compound; space group; system; theory; remark; result; experiment
Au3Ba6Rh; P21/c, monoclinic; -; DFT-r2SCAN; -; volume 39.7 Å³ per atom; -
PbGa2O4; Ama2; -; DFT-r2SCAN; -; magnetic moment 0.00 μB per atom; -
Co3InSc2; P63/mmc, hexagonal; -; WC; doubtful: it includes the strain energy of another functional's geometry; formation energy -0.23 eV per atom; -
Al2Cu2NbTa; Amm2, orthorhombic; neutral Nb monovacancy, 36-atom supercell, referenced to the pure elements; DFT-HSE06; doubtful: it includes the strain energy of another functional's geometry; formation energy 3.18 eV; -
MgHf3Zn4; Pmmm; -; DFT-r2SCAN; -; "electrons per atom (filled shells, Hf 5d) 3.7; band centre from the Fermi level (filled shells, Hf 5d) -2.03 eV; electrons per atom (filled shells, Zn 3d) 9.9; band centre from the Fermi level (filled shells, Zn 3d) -7.51 eV"; -
P substituting for Si at the Mo(110)/4H-SiC(0001) interface; -; 1.22 × 10¹⁴ atoms per square centimeter; DFT-HSE06; "a lone dopant may differ; an idealized interface; the same calculation in r2SCAN failed its lab check on Si and Ge"; "energy relative to the main interface site (in place of Si, in the interior of 4H-SiC) 1.93 eV; energy relative to the main interface site (in place of Si, in the third atomic layer of 4H-SiC) 0.70 eV; energy relative to the main interface site (in place of Si, in the first atomic layer of 4H-SiC) 0.00 eV"; -
Hf2Ni9Y; R-3m, rhombohedral; -; DFT-r2SCAN; -; "field gradient Vzz (Y) 5.38 ×10²¹ V/m²; field gradient's asymmetry (Y) 0.00; field gradient Vzz (Hf) 5.45 ×10²¹ V/m²; field gradient's asymmetry (Hf) 0.00; quadrupole coupling size (Hf) 444 MHz; highest NQR line (Hf) 95.2 MHz"; -
RbNdO2; R-3m; -; DFT-r2SCAN; -; formation energy -2.79 eV per atom; -
antifluorite Na2S; Fm-3m; O on S's site; r2SCAN with HSE06 band edges; -; "transition level above valence band (+1/0) 0.83 eV; transition level below conduction band (+1/0) 2.70 eV"; -
Mn2Na2S6Sn; C2/m, monoclinic; -; DFT-HSE06; -; computed band gap 1.82 eV; -
AlPt2SnSr; I-4m2, tetragonal; -; SCAN; -; volume 21.0 Å³ per atom; -
AgBaBr5Cu; C2/c, monoclinic; -; r2SCAN+rVV10; -; "nearest neighbours (Cu–Br) 2.40 Å; nearest neighbours (Ag–Br) 2.58 Å; nearest neighbours (Ba–Br) 3.26 Å"; -
Ta2Sn3S2Se8; P3m1; -; r2SCAN+rVV10; -; "lattice constant a 3.673 Å; lattice constant c 30.99 Å; density 6.485 g/cm³; mean distance to the nearest neighbour 2.630 Å"; -
baddeleyite-type O2Ti; -; -; DFT-r2SCAN; -; static dielectric constant 26.4; O2Ti (rutile, P42/mnm): static permittivity 100 (ceramic)
Ag2GeMgSe4; P1, triclinic; -; r2SCAN+rVV10; -; "onset of strong absorption (10 per μm) 1.677 eV; reflectance at 589 nm 23.89 %; refractive index at 589 nm 2.704; extinction coefficient at 589 nm 0.702; refractive index at 193 nm 2.272; extinction coefficient at 193 nm 1.825"; -
AsKO3; P212121, orthorhombic; -; DFT-r2SCAN; -; "quadrupole coupling size (As) 150 MHz; highest NQR line (As) 79.1 MHz"; -
Ru2Si; Pnma, orthorhombic; -; DFT-r2SCAN; -; mean interband ε2 from 800 to 2500 nm 50; -
H14Mg3Yb4; P-62m, hexagonal; -; r2SCAN + SOC; "The undoped crystal's own electrons and holes change the coefficient by 10 μV/K or more up to 10¹⁹ per cm³ at 300 K, up to 10²¹ at 600 K and up to 10²¹ at 900 K, and the second set's often at heavier doping and lower temperature too. Those values, of which some even have their sign reversed, hang on the gap, and on giving electrons and holes the same relaxation time. r2SCAN usually makes a gap too narrow. HSE06 gives these bands a gap of 1.83 eV; The holes are so heavy that they may hop rather than move in bands, which the calculation assumes"; "undoped Seebeck coefficient with scattering by density of states (300 K) -651 μV/K; undoped Seebeck coefficient with scattering by density of states (600 K) -295 μV/K; undoped Seebeck coefficient with scattering by density of states (900 K) -180 μV/K"; -
CNi2Ti4; Fd-3m, cubic; -; r2SCAN+DMFT at 600 K with a fixed double counting, paramagnetic; -; "paramagnet's gap by DMFT 0.0 eV; mass enhancement by DMFT 1.20; electronic heat capacity coefficient γ by DMFT, per formula unit 19.0 mJ/(mol K²); largest instantaneous local moment along one axis by DMFT 1.63 μB; paramagnet's largest lasting local moment along one axis by DMFT 0.13 μB"; -
AlCsSi; P-6m2, hexagonal; -; DFT-PBEsol; -; bulk modulus 32 GPa; -
Se4SnZn2; I-42m, tetragonal; -; r2SCAN+rVV10 and r2SCAN; -; "largest shear thickness coupling k2 0.7 %; largest clamped film e31f 0.17 C/m²; largest harvesting figure 0.3 GPa"; -
NaO2Tm; R-3m, rhombohedral; temperature: 300, mass of: Na, mass: 4.0; Boltzmann equation in r2SCAN, with Na's mass set to 4; -; "share of the lattice thermal conductivity that is tunnelling between modes at 300 K by the Boltzmann equation in r2SCAN, with one element's mass changed 1.19 %; share of the heat-carrying phonons' scattering that is by four-phonon collisions at 300 K by the Boltzmann equation in r2SCAN, with one element's mass changed 7.5 %; free path beyond which half of the heat is carried at 300 K by the Boltzmann equation in r2SCAN, with one element's mass changed 50.0 nm; lattice thermal conductivity along a at 300 K by the Boltzmann equation in r2SCAN, with one element's mass changed 22.76 W/(m K); lattice thermal conductivity along b at 300 K by the Boltzmann equation in r2SCAN, with one element's mass changed 22.76 W/(m K); lattice thermal conductivity along c at 300 K by the Boltzmann equation in r2SCAN, with one element's mass changed 5.05 W/(m K)"; -
Gd2GeO5; Pnma, orthorhombic; 300 K; DFT-r2SCAN; -; "frequency below which heat is carried in 100 nm grains (50%) 66 cm-1; frequency below which heat is carried in 100 nm grains (90%) 216 cm-1"; -
As4Ga2MgSi(1 1 0) slab; I-42m, tetragonal; terminated by MgSiAs2 over As, from the bulk band edges; DFT-r2SCAN; -; surface ionization energy 5.15 eV; -
Sr2P2Se6; P21/c; -; r2SCAN+rVV10 and r2SCAN; -; "hole Frohlich coupling 1.96; hole polaron binding 39 meV; hole polaron mass 1.8 m_e; mean longitudinal polar phonon 20 meV"; -
Hg2PbS6Zn3; P1, triclinic; -; DFT-PBEsol; -; volume 23.2 Å³ per atom; -
CrGeMo2; P42/mmc, tetragonal; -; DFT-r2SCAN; -; "quadrupole coupling size (Cr) 5.26 MHz; highest NQR line (Cr) 2.63 MHz; field gradient Vzz (Ge) 4.90 ×10²¹ V/m²; field gradient's asymmetry (Ge) 0.45; quadrupole coupling size (Ge) 23.2 MHz; highest NQR line (Ge) 3.80 MHz"; -
CHf2Sn; R-3m, rhombohedral; -; DFT-r2SCAN; -; "colour CIELAB (L*) 74; colour CIELAB (a*) 0.00; colour CIELAB (b*) -1; colour CIELAB (C*) 1"; -
melt-quenched amorphous In–Ge–Se (6 at.% In, 46 at.% Ge and 48 at.% Se); -; -; r2SCAN+rVV10; a learned potential made the glass; density 4.93 g/cm³; -
AlGeHf2Si; Cm, monoclinic; -; DFT-r2SCAN; -; "density of states within about 0.4 eV of the Fermi level 0.368 states/eV per atom; highest zone-centre vibration of the computed cell 430.5 cm⁻¹; energy of mixing from Hf2AlSi2 and Hf2AlGe2 in the Immm structure 4.926 meV/atom"; -
ClCsSe2Th; P21/m, monoclinic; -; r2SCAN+rVV10; -; "mean Bader basin volume (Cs) 38.5 Å³; mean Bader basin volume (Th) 22.0 Å³; mean Bader basin volume (Se) 39.9 Å³; mean Bader basin volume (Cl) 38.0 Å³"; -
BiLaO4; I41/a, tetragonal; -; DFT-HSE06; -; computed band gap 2.73 eV; -